{"compound": "GaAgPH", "space_group": "P3m1", "method": "SOGGA11-X", "calculated lowest direct band-gap energy E_dir [eV]": 4.023}
{"compound": "GaAl3PAsSb2", "space_group": "Amm2", "method": "PET-OMAD-S (machine-learned potential)", "mean atomic volume [Å^3/atom]": 25.1}
{"compound": "ScBiS3", "space_group": "P21/m", "system": "absolute temperature 300 K", "method": "r2SCAN+rVV10", "intragrain lattice thermal conductivity along a for a grain size of 100 nm [W/m-K]": 1.4, "κL ∥ b (within one 100 nm grain) [W/m-K]": 3.5, "intragranular κ_lat along the c axis (grain size 100 nm) [W/m-K]": 1.1}
{"compound": "Al2Rb2As2O7", "space_group": "P-3m1", "method": "r²SCAN", "Vzz at the Rb nucleus [×10²¹ V/m²]": 2.00, "electric field gradient asymmetry η at the rubidium nucleus": 0.00, "Rb NQCC (absolute value) [MHz]": 6.45, "position of the highest-frequency peak in the rubidium NQR spectrum [MHz]": 3.23, "Vzz at the Al nucleus [×10²¹ V/m²]": -1.54, "electric field gradient asymmetry η at the aluminum nucleus": 0.00}
{"compound": "FeB4", "space_group": "Pnnm", "system": "double counting: fixed, bands: r2scan, kelvin: 600", "method": "r2SCAN+DMFT at 600 K with a fixed double counting", "magnetic-ion PDOS normalized to the total DOS at the poorer DMFT gap edge (0 when the gap is absent or determined by a wide band) [%]": 0.00}
{"compound": "PdNi3Ti3As4", "space_group": "Pm", "method": "r²SCAN", "elastic constant C44 [GPa]": 68.2, "elastic constant C55 [GPa]": 57.9, "elastic constant C66 [GPa]": 76.5, "elastic constant C15 [GPa]": 0.0, "elastic constant C25 [GPa]": 2.1, "elastic constant C35 [GPa]": 3.6}
{"compound": "Tl5NaI6", "space_group": "C2/m", "method": "r2SCAN shifted to the HSE06 gap with spin–orbit coupling", "static index of refraction (electronic only)": 2.38, "optical permittivity ε_opt": 5.68, "real refractive index (589 nm)": 2.62, "optical birefringence (λ → ∞)": 0.020, "birefringence Δn at 589 nm": 0.031, "optical absorption edge at 1 μm⁻¹ (direct transitions only) [eV]": 2.61}
{"compound": "Ba2Pd4AuSn3", "space_group": "P-4m2", "method": "r²SCAN", "bandwidth of hyperbolic dispersion [eV]": 0.00, "⟨ε2^inter⟩ (800–2500 nm)": 33}
{"compound": "glassy La2O3-PbO-HfO2-Bi2O3 (27.9 mol% PbO, 25 mol% HfO2 and 10.3 mol% Bi2O3, balance La2O3)", "method": "r2SCAN+rVV10", "remark": "a learned potential made the glass", "phonon heat capacity Cv(500 K) in the harmonic approximation [J g⁻¹ K⁻¹]": 0.303, "phonon heat capacity Cv(600 K) in the harmonic approximation [J g⁻¹ K⁻¹]": 0.309}
{"compound": "NiPdSi2", "space_group": "P21/m", "method": "r²SCAN", "λ⟨ω²⟩ (r2SCAN, with any SOC correction) [meV²]": 214, "logarithmic moment ω_log of the Eliashberg spectral function at the r2SCAN level, after any spin-orbit correction [meV]": 20.0}
{"compound": "ZrHfSi2O8", "space_group": "I-4m2", "method": "r²SCAN", "maximum Pockels coefficient r_max [pm/V]": 0.16, "max. electro-optic FOM (n³r) [pm/V]": 1.23, "largest n³r divided by the dielectric constant along the field [pm/V]": 0.10}
{"compound": "MgHg4S5", "space_group": "P63mc", "method": "HSE", "calculated lowest direct band-gap energy E_dir [eV]": 0.881, "energy relative to the P3m1 ordering with 20% unlike pairs [meV per atom]": 0.136}